Simulation summary

r²SCAN run on Fe2S4Sn (space group Pnma) finished: unit-cell volume = 558.0 Å³, number of atoms in the cell = 28
r²SCAN run on HfN3Ta (space group Cmcm) finished: volume of the conventional unit cell (20 atoms) = 220.4 Å³, volume per atom = 11.02 Å³
r2SCAN+U+rVV10 run on Cs2LiNiBr6 (space group P-3m1) finished: unit-cell volume (Z = 1) = 296.5 Å³
PBEsol run on RuSi2Ti2 (space group Immm) finished: unit cell volume (Z = 2) = 144.6 Å³
r²SCAN run on AlNi2Ti (space group Fm-3m) finished: unit cell volume (16 atoms) = 199.8 Å³, volume per atom = 12.49 Å³
HSE06 run on BiBrCa4Te2 (space group I4/mmm) finished: volume of the unit cell (Z = 2) = 518.9 Å³
MACE-MPA-0 (machine-learned potential) run on AgCu2In (space group P3m1) finished: conventional cell volume (4 atoms) = 67.79 Å³, volume per atom = 16.95 Å³
r²SCAN run on C2GePb3 (space group P3m1) finished: conventional cell volume = 137.2 Å³, number of formula units Z = 1
r2SCAN+rVV10 run on Al3NbRh2 (space group P4/mmm) finished: unit cell volume = 85.60 Å³, number of atoms in the cell = 6
LDA run on Pb2S3Sn2Te (space group Pmmm) finished: unit cell volume = 205.4 Å³, number of formula units Z = 1
r²SCAN run on BaLa2Mn2O7 (space group I4/mmm) finished: unit cell volume (24 atoms) = 319.4 Å³
MACE-MPA-0 (machine-learned potential) run on Fe3CoPtNi7 (space group Pmmm) finished: conventional cell volume (Z = 1) = 140.0 Å³
PBE+D3(BJ) run on TaWS4 (space group Cm) finished: volume of the unit cell (12 atoms) = 214.7 Å³
PBE+U run on Fe5GeO14Y3 (space group P3) finished: unit cell volume = 290.0 Å³, number of atoms in the cell = 23
r2SCAN+rVV10 run on scheelite-type CaF4Zn finished: unit cell volume = 299.0 Å³, number of formula units Z = 4, volume per atom = 12.46 Å³
r²SCAN run on Hf3O15Zr5 (space group Fmm2) finished: unit cell volume (Z = 8) = 2140 Å³, volume per atom = 11.63 Å³
WC run on H6Rb3Rh (space group Fm-3m) finished: unit cell volume = 640.5 Å³, number of formula units Z = 4
r²SCAN run on Ag2O3Se (space group P21/c) finished: conventional cell volume = 348.7 Å³, number of atoms in the cell = 24, volume per atom = 14.53 Å³
MACE-MPA-0 (machine-learned potential) run on CN3Ti4 (space group Pmmm) finished: cell volume V = 154.8 Å³, number of formula units Z = 2
PBEsol run on NaEuS2 (space group R-3m) finished: unit cell volume (hexagonal axes) = 275.8 Å³, number of formula units Z = 3
EAM (force field) run on TaMo2 (space group I4/mmm) finished: unit cell volume = 97.78 Å³, number of formula units Z = 2, volume per atom = 16.30 Å³
r²SCAN run on CuLaOSe (space group P4/nmm) finished: conventional cell volume = 145.1 Å³, number of atoms in the cell = 8
PET-OMAD-S+D3(BJ) (machine-learned potential) run on Al3InPSb3 (space group R3m) finished: cell volume (hexagonal axes, 24 atoms) = 653.2 Å³, volume per atom = 27.22 Å³
MS-PBEl run on Ge3O4 (space group Pbam) finished: unit-cell volume (Z = 2) = 182.6 Å³, volume per atom = 13.04 Å³
HSE06 run on BaF11FeMn3 (space group R3c) finished: unit cell volume (hexagonal axes) = 1411 Å³, number of formula units Z = 6, volume per atom = 14.70 Å³
PBEsol run on Ge4PbS3Te2 (space group I4mm) finished: unit cell volume (20 atoms) = 484.1 Å³
r²SCAN run on CoMnS2 (space group R3m) finished: unit-cell volume (hexagonal axes, Z = 3) = 233.6 Å³
r²SCAN run on Co3S2Se2V (space group Cmm2) finished: volume of the conventional unit cell = 313.1 Å³, number of atoms in the cell = 16
r²SCAN run on O5S2Tb2Ti2 (space group I4/mmm) finished: cell volume V (22 atoms) = 327.6 Å³
PBEsol run on Ba2GaO4 (space group I4/mmm) finished: volume of the conventional unit cell = 209.2 Å³, number of formula units Z = 2
SevenNet-0 (machine-learned potential) run on LaNi3Zn2 (space group P6/mmm) finished: unit cell volume (Z = 1) = 93.40 Å³, volume per atom = 15.57 Å³
r²SCAN run on MoO6Rh2 (space group P42/mnm) finished: conventional cell volume (18 atoms) = 192.8 Å³, volume per atom = 10.71 Å³